{"compound": "Co2GaGe", "space_group": "Fm-3m", "system": "+2.25% uniaxial strain along [111], other dimensions held", "method": "PET-OMat-S (machine-learned potential)", "strain energy per atom [meV/atom]": 3.914, "uniaxial stress σ (positive in tension) [GPa]": 4.328}
{"compound": "PtTe", "space_group": "R-3m, rhombohedral", "method": "DFT (PBEsol)", "enthalpy of formation [eV atom⁻¹]": -0.34}
{"compound": "Sc3IrIn2Al3", "space_group": "P-62m", "method": "PET-OMAD-S (machine-learned potential)", "compression modulus [GPa]": 85}
{"compound": "KSrSmBr6", "space_group": "P-31c, trigonal", "method": "hybrid DFT (HSE06)", "remark": "4f levels left out", "computed Eg^dir [eV]": 5.59}
{"compound": "Hg3VO2F6", "space_group": "C2/m, monoclinic", "method": "r²SCAN+U+rVV10", "mh* at 19° from [101] [m_e]": 6.2, "effective mass of holes in the b direction [m_e]": 9.1, "mh at 24° to [001] [m_e]": 24}
{"compound": "Ba5Au2O8", "space_group": "I4/mmm, tetragonal", "method": "DFT (r2SCAN)", "second-order elastic constant C11 [GPa]": 131, "second-order elastic constant C12 [GPa]": 104, "second-order elastic constant C13 [GPa]": 43.6, "second-order elastic constant C33 [GPa]": 161, "second-order elastic constant C44 [GPa]": 29.8, "second-order elastic constant C66 [GPa]": 63.3}
{"compound": "Sc4S", "space_group": "Cmce, orthorhombic", "method": "DFT (r2SCAN)", "V/N [Å3/atom]": 23.3}
{"compound": "YVO4", "space_group": "I41/amd, tetragonal", "experiment": "refractive index = 1.97 (at 800 nm)", "method": "G0W0+BSE", "binding energy Eb of the lowest-energy direct exciton [eV]": 1.081, "lowest bright exciton energy [eV]": 4.585, "589 nm refractive index with excitonic contributions included": 2.049}
{"compound": "V5Al", "space_group": "C2/m, monoclinic", "method": "DFT (PBEsol)", "elastic Debye temperature θD [K]": 414.1}
{"compound": "Bi3CoO7", "space_group": "Ama2, orthorhombic", "method": "r²SCAN+U", "remark": "without LO-TO splitting", "highest optical phonon frequency at Γ [1/cm]": 606}
{"compound": "AuCd2AlS4", "space_group": "I-42m, tetragonal", "method": "DFT (r2SCAN)", "min. optical phonon freq. at Γ (imag. as negative) [1/cm]": -38.21}
{"compound": "YSiF7", "space_group": "P21, monoclinic", "method": "DFT (r2SCAN)", "energy above the convex hull [meV/atom]": 10, "E_coh [eV atom⁻¹]": 5.55, "mass per unit volume [g/cm³]": 3.74}
{"compound": "La12MgFe6", "space_group": "Im-3", "method": "DFT (r2SCAN)", "largest magnetic moment from the spin density integrated over an atomic sphere [μB]": 2.34}
{"compound": "ordered Hf0.5Zr0.5O2", "space_group": "Pc, monoclinic", "system": "pair made of Al replacing Zr and Sc replacing Hf, long-range-ordered alloy", "method": "PBE0", "remark": "the host may rearrange around Al_Zr–Sc_Hf(0); Al_Zr–Sc_Hf can rearrange into a lower defect", "(0/2-) defect level above the top of the valence band [eV]": 1.88}
{"compound": "AgScSe2", "space_group": "R3m", "method": "DFT (r2SCAN)", "in-plane (ab) electron effective mass [m_e]": 0.63, "me*[001] [m_e]": 1.0}
{"compound": "BiGa2Al(BO3)4", "space_group": "C2", "system": "at 300 K", "method": "DFT (r2SCAN)", "third-order anharmonic force in classically sampled thermal configurations as a percent of the harmonic force": 12, "percentage contribution of four-phonon processes to the scattering of heat-carrying phonons": 5, "wave-like tunneling share of κL in percent": 7}